Calculated properties

With r²SCAN, we obtain for HfZrCu3 in Cmcm a net spin moment of 0.1 μ_B/atom.

With r²SCAN, we obtain for Sc12Ni6Cu in Im-3 a net spin moment of 0.2 μ_B/atom.

Calculations on Ba2RhZn in P63/mmc, #194 with vdW-DF3-opt2 yield a net spin moment of 0.0 μ_B/atom.

With r²SCAN+U, we obtain for EuVF6 in R-3, #148 a net spin moment of 1.0 μ_B/atom.

With r²SCAN, we obtain for Mg5TiAu6 in Immm, #71 a net spin moment of 0.0 μ_B/atom.

Calculations on NaLaAu2As2 in Pnnm, #58 with r²SCAN+rVV10 yield a net spin moment of 0.0 μ_B/atom.

With BEEF-vdW, we obtain for NiCo4 in I4/m a net spin moment of 1.4 μ_B/atom.

With HSE, we obtain for NaTa3O8 in P21/c, #14 a net spin moment of 0.0 μ_B/atom.

With r²SCAN, we obtain for NbN2 in Immm a net spin moment of 0.0 μ_B/atom.

Calculations on Co3RhSi2 in Pmn21 with r²SCAN yield a net spin moment of 0.5 μ_B/atom.

With GGA-PBEsol, we obtain for H8Ni3P2O12 in P21/c, #14 a net spin moment of 0.2 μ_B/atom.

With r²SCAN, we obtain for Sc2Ru5GeSi2 in P4/mbm, #127 a net spin moment of 0.0 μ_B/atom.